DFT results

Crystal & Symmetry & System & Functional & Remark & Result \\
\hline
Ge2 La1 Rh1 Si1 & No. 107 & - & r2SCAN meta-GGA & - & elastic modulus c$_{11}$ 187 GPa; elastic modulus c$_{12}$ 64.9 GPa; elastic modulus c$_{13}$ 76.0 GPa; elastic modulus c$_{33}$ 182 GPa; elastic modulus c$_{44}$ 58.7 GPa; elastic modulus c$_{66}$ 52.3 GPa \\
AgMnSnSe$_{4}$ (silver manganese tin selenide) & No. 74 & - & PET-OMat-S (machine-learned potential) & - & shear modulus (VRH average) 17.32 GPa; Young's modulus (Voigt–Reuss–Hill average) 45.76 GPa; VRH Poisson's ratio 0.321; polycrystalline longitudinal sound velocity 3.361 km s⁻¹; v$_{t}$ (polycrystal) 1.727 km s⁻¹; Debye temperature Θ$_{D}$ from the average sound velocity 198.6 K \\
Sc$_{2}$CuO$_{4}$ (scandium copper oxide) & No. 139 & - & GGA-PBEsol & - & volume 10 Å^3/atom \\
HfZrMnRu & P4mm & - & r²SCAN+SOC & - & orbital moment of Mn for c-axis magnetisation -0.014 μ_B; orbital moment of Ru for c-axis magnetisation 0.001 μ_B \\
CaRu$_{2}$As$_{2}$ (calcium ruthenium arsenide) & No. 139 & - & r²SCAN+rVV10 & - & volumetric mass density 7.29 g/cm3; energy above the lowest-energy combination of other phases -73 meV atom⁻¹; cohesive energy of the solid 5.08 eV per atom; density of states at the Fermi level 0.27 per eV per atom \\
Pbam Ca$_{2}$SnO$_{4}$(010) deposited on C2/c Nb$_{2}$O$_{5}$(100) & - & - & r²SCAN+rVV10 with HSE06 band edges & - & VBO (Ca$_{2}$SnO$_{4}$ relative to Nb$_{2}$O$_{5}$) 0.07 eV; CBO (Ca$_{2}$SnO$_{4}$ relative to Nb$_{2}$O$_{5}$) 0.44 eV \\
Ge2SSe & R3m & - & DFT-LDA & - & lowest zone-center optical phonon frequency (negative if imaginary) 71.44 cm^-1 \\
V$_{3}$ReW$_{2}$P$_{6}$ (vanadium rhenium tungsten phosphide) & No. 162 & - & SevenNet-l3i5 (machine-learned potential) & - & volume 14 Å^3/atom \\
LiBeP (lithium beryllium phosphide) & No. 129 & C-for-P substitution, at the chemical potential limit most favorable to the defect & r²SCAN with HSE06 band edges & - & formation energy E$_{f}$ of the defect with charge 0 for a Fermi level at the top of the valence band 2.46 eV; formation energy E$_{f}$ of the defect with charge -1 for a Fermi level at the top of the valence band 2.49 eV \\
Ta-Nb compound Ta$_{7}$Nb$_{2}$ & No. 164 & (10$\bar{1}$0) surface plane, top layer Ta$_{2}$Nb, then 3 Ta & r2SCAN meta-GGA & - & electron work function 3.9 eV \\
BaLa$_{2}$O$_{4}$ (barium lanthanum oxide) & No. 63 & - & r2SCAN meta-GGA & - & minimum La–O interatomic distance 2.36 Å; minimum Ba–O interatomic distance 2.60 Å \\
antifluorite dirubidium sulfide & - & - & r²SCAN+D4 & - & calculated direct gap E$_{g}$^dir 2.76 eV \\
La3Y2Sn3 & P63/mcm & - & r2SCAN meta-GGA & - & elastic modulus c$_{11}$ 107 GPa; elastic modulus c$_{12}$ 39.2 GPa; elastic modulus c$_{13}$ 20.0 GPa; elastic modulus c$_{33}$ 95.0 GPa; elastic modulus c$_{44}$ 27.8 GPa \\
Na$_{3}$NdSc$_{2}$Te$_{6}$ (sodium neodymium scandium telluride) & No. 12 & N-for-Te substitution, Wyckoff 8j, x = 0.25, y = 0.18, z = 0.27 & r²SCAN+rVV10 with HSE06 band edges & 4f levels left out & acceptor ionization energy (0/-) 0.02 eV; (0/-) charge transition level below the CBM 1.49 eV \\
Co2CuNiP2 & P-4m2 & - & r2SCAN meta-GGA & - & volume 11 Å^3/atom \\
zircon-type hafnium(IV) silicate & - & Re-for-Si substitution, 25% Re doping & GGA-PBEsol & - & net μ$_{spin}$ per cell 3 μ_B \\
ZnSbO2Cl & P21/m & - & r²SCAN+rVV10 & - & formation enthalpy -1.5 eV per atom \\
Ge2 O7 Sr3 & No. 139 & - & r2SCAN meta-GGA & - & formation enthalpy -2.6 eV per atom \\
ZnSn(Sb$_{0.25}$As$_{0.75}$)$_{2}$ & No. 122 & random substitutional alloy & HSE06 hybrid DFT & - & calculated bandgap energy 0.6 eV \\
As2 Ca1 O6 & No. 162 & C-for-O substitution & r²SCAN with HSE06 band edges & further charges may be stable & (4+/2+) charge transition level above the VBM 2.35 eV; (4+/2+) charge transition level below the CBM 3.36 eV; (2+/+) charge transition level above the VBM 2.81 eV; (2+/+) charge transition level below the CBM 2.90 eV; (+/0) charge transition level above the VBM 2.94 eV; donor ionization energy (+/0) 2.77 eV \\
Ba2GeP2 & P21/c & Si on P's site, site 4e at 0.24 0.1 0.67 & HSE06 hybrid DFT & - & (+/0) charge transition level above the VBM 0.06 eV; donor ionization energy (+/0) 0.88 eV; acceptor ionization energy (0/-) 0.51 eV; (0/-) charge transition level below the CBM 0.43 eV \\
AgAuF$_{6}$ (silver gold fluoride) & No. 149 & for T = 300 K & r2SCAN meta-GGA & - & frequency ω at which the normalized cumulative κ$_{L}$ reaches 50% 37 cm^-1; frequency ω at which the normalized cumulative κ$_{L}$ reaches 90% 140 cm^-1 \\
Ag1 F9 O2 W2 & No. 13 & - & r²SCAN+rVV10 & - & silver 4d occupation number per atom 10; occupied Ag 4d band center relative to the valence band maximum -0.15 eV; tungsten 5d occupation number per atom 2.9; occupied W 5d band center relative to the valence band maximum -5.08 eV; oxygen 2p occupation number per atom 4.5; occupied O 2p band center relative to the valence band maximum -2.33 eV \\
Co-Rh-Ir compound Co$_{2}$RhIr & No. 119 & - & r2SCAN meta-GGA & - & η of the EFG at Rh 0.00 \\